First-principles data

Crystal; Space group; Theory; Result
YCo2Zn10; Fmmm; r2SCAN meta-GGA; "4d-projected local density of states at the Fermi level per eV per yttrium atom 0.96; 3d-projected local density of states at the Fermi level per eV per cobalt atom 0.48; 3d-projected local density of states at the Fermi level per eV per zinc atom 0.008"
La3CuAl3Ge2; P-62m; r2SCAN meta-GGA; "5d-projected local density of states at the Fermi level per eV per lanthanum atom 0.66; 4f-projected local density of states at the Fermi level per eV per lanthanum atom 0.076; 3d-projected local density of states at the Fermi level per eV per copper atom 0.19; 3p-projected local density of states at the Fermi level per eV per aluminum atom 0.28; 4s-projected local density of states at the Fermi level per eV per germanium atom 0.017; 4p-projected local density of states at the Fermi level per eV per germanium atom 0.33"
Ag2InBi2; P2_1/m; r2SCAN+rVV10; "4d-projected local density of states at the Fermi level per eV per silver atom 0.041; 5s-projected local density of states at the Fermi level per eV per indium atom 0.084; 5p-projected local density of states at the Fermi level per eV per indium atom 0.41; 6s-projected local density of states at the Fermi level per eV per bismuth atom 0.038; 6p-projected local density of states at the Fermi level per eV per bismuth atom 0.41"
Ca2Pd4As3P; P-4m2; r2SCAN meta-GGA; "3d-projected local density of states at the Fermi level per eV per calcium atom 0.26; 4d-projected local density of states at the Fermi level per eV per palladium atom 0.33; 4s-projected local density of states at the Fermi level per eV per arsenic atom 0.039; 4p-projected local density of states at the Fermi level per eV per arsenic atom 0.50; 3p-projected local density of states at the Fermi level per eV per phosphorus atom 0.30"
BaCa2Ag2; Cmc2_1; r2SCAN meta-GGA; "5d-projected local density of states at the Fermi level per eV per barium atom 1.02; 3d-projected local density of states at the Fermi level per eV per calcium atom 0.59; 4d-projected local density of states at the Fermi level per eV per silver atom 0.027"
Ca2PdAu3Ga4; P-4m2; r2SCAN meta-GGA; "3d-projected local density of states at the Fermi level per eV per calcium atom 0.39; 4d-projected local density of states at the Fermi level per eV per palladium atom 0.26; 5d-projected local density of states at the Fermi level per eV per gold atom 0.10; 4s-projected local density of states at the Fermi level per eV per gallium atom 0.046; 4p-projected local density of states at the Fermi level per eV per gallium atom 0.51"
CaRh2SiP; I4mm; r2SCAN meta-GGA; "3d-projected local density of states at the Fermi level per eV per calcium atom 0.32; 4d-projected local density of states at the Fermi level per eV per rhodium atom 0.74; 3p-projected local density of states at the Fermi level per eV per silicon atom 0.25; 3p-projected local density of states at the Fermi level per eV per phosphorus atom 0.43"
AuGeP2; I-42d; r2SCAN meta-GGA; "5d-projected local density of states at the Fermi level per eV per gold atom 0.37; 4s-projected local density of states at the Fermi level per eV per germanium atom 0.026; 4p-projected local density of states at the Fermi level per eV per germanium atom 0.12; 3p-projected local density of states at the Fermi level per eV per phosphorus atom 0.63"
Hf2CoAs2; P6_3/mmc; r2SCAN meta-GGA; "5d-projected local density of states at the Fermi level per eV per hafnium atom 0.33; 3d-projected local density of states at the Fermi level per eV per cobalt atom 0.41; 4s-projected local density of states at the Fermi level per eV per arsenic atom 0.013; 4p-projected local density of states at the Fermi level per eV per arsenic atom 0.056"
La2Pd3Ge2; C2/m; r2SCAN meta-GGA; "5d-projected local density of states at the Fermi level per eV per lanthanum atom 0.57; 4f-projected local density of states at the Fermi level per eV per lanthanum atom 0.067; 4d-projected local density of states at the Fermi level per eV per palladium atom 0.17; 4s-projected local density of states at the Fermi level per eV per germanium atom 0.025; 4p-projected local density of states at the Fermi level per eV per germanium atom 0.41"
ζ-MnZn13; -; r2SCAN meta-GGA; "3d-projected local density of states at the Fermi level per eV per manganese atom 0.47; 3d-projected local density of states at the Fermi level per eV per zinc atom 0.005"
Ru6Ga5Sb; Immm; r2SCAN meta-GGA; "4d-projected local density of states at the Fermi level per eV per ruthenium atom 1.13; 4s-projected local density of states at the Fermi level per eV per gallium atom 0.037; 4p-projected local density of states at the Fermi level per eV per gallium atom 0.11; 5s-projected local density of states at the Fermi level per eV per antimony atom 0.037; 5p-projected local density of states at the Fermi level per eV per antimony atom 0.10"
Ti4Nb3Al9; P4/mmm; r2SCAN meta-GGA; "3d-projected local density of states at the Fermi level per eV per titanium atom 1.17; 4d-projected local density of states at the Fermi level per eV per niobium atom 0.80; 3p-projected local density of states at the Fermi level per eV per aluminum atom 0.17"
Ta2PtSe4S2; C2/m; r2SCAN+rVV10; "5d-projected local density of states at the Fermi level per eV per platinum atom 0.088; 5d-projected local density of states at the Fermi level per eV per tantalum atom 0.32; 4p-projected local density of states at the Fermi level per eV per selenium atom 0.058; 3p-projected local density of states at the Fermi level per eV per sulfur atom 0.039"
Mn3NiP2; Pmc21; r2SCAN meta-GGA; "3d-projected local density of states at the Fermi level per eV per manganese atom 0.17; 3d-projected local density of states at the Fermi level per eV per nickel atom 0.16; 3p-projected local density of states at the Fermi level per eV per phosphorus atom 0.073"
Pd8AuSe2; Cm; r2SCAN meta-GGA; "4d-projected local density of states at the Fermi level per eV per palladium atom 0.53; 5d-projected local density of states at the Fermi level per eV per gold atom 0.21; 4p-projected local density of states at the Fermi level per eV per selenium atom 0.59"
MgCoIn2; Imm2; r2SCAN meta-GGA; "3d-projected local density of states at the Fermi level per eV per cobalt atom 0.85; 5s-projected local density of states at the Fermi level per eV per indium atom 0.047; 5p-projected local density of states at the Fermi level per eV per indium atom 0.35"
LaNi2Al2; Fddd; r2SCAN meta-GGA; "5d-projected local density of states at the Fermi level per eV per lanthanum atom 0.88; 4f-projected local density of states at the Fermi level per eV per lanthanum atom 0.075; 3d-projected local density of states at the Fermi level per eV per nickel atom 0.51; 3p-projected local density of states at the Fermi level per eV per aluminum atom 0.44"
In2UTe3; C2/m; r2SCAN+rVV10; "5s-projected local density of states at the Fermi level per eV per indium atom 0.31; 5p-projected local density of states at the Fermi level per eV per indium atom 0.061; 6d-projected local density of states at the Fermi level per eV per uranium atom 0.34; 5f-projected local density of states at the Fermi level per eV per uranium atom 0.79; 5s-projected local density of states at the Fermi level per eV per tellurium atom 0.010; 5p-projected local density of states at the Fermi level per eV per tellurium atom 0.21"
SrMg2Au2Zn2; R-3m; r2SCAN meta-GGA; "4d-projected local density of states at the Fermi level per eV per strontium atom 0.70; 5d-projected local density of states at the Fermi level per eV per gold atom 0.048; 3d-projected local density of states at the Fermi level per eV per zinc atom 0.006"
VCo3Pt12; P4/mmm; r2SCAN meta-GGA; "3d-projected local density of states at the Fermi level per eV per vanadium atom 1.55; 3d-projected local density of states at the Fermi level per eV per cobalt atom 0.53; 5d-projected local density of states at the Fermi level per eV per platinum atom 0.84"
Y3MgPd2; P4/mmm; r2SCAN meta-GGA; "4d-projected local density of states at the Fermi level per eV per yttrium atom 0.85; 4d-projected local density of states at the Fermi level per eV per palladium atom 0.23"
Zr5ZnAl4; P4/mmm; r2SCAN meta-GGA; "4d-projected local density of states at the Fermi level per eV per zirconium atom 1.16; 3d-projected local density of states at the Fermi level per eV per zinc atom 0.023; 3p-projected local density of states at the Fermi level per eV per aluminum atom 0.26"
La4RhIrTe2; P2/m; r2SCAN+rVV10; "5d-projected local density of states at the Fermi level per eV per lanthanum atom 0.86; 4f-projected local density of states at the Fermi level per eV per lanthanum atom 0.077; 4d-projected local density of states at the Fermi level per eV per rhodium atom 0.095; 5d-projected local density of states at the Fermi level per eV per iridium atom 0.081; 5s-projected local density of states at the Fermi level per eV per tellurium atom 0.014; 5p-projected local density of states at the Fermi level per eV per tellurium atom 0.17"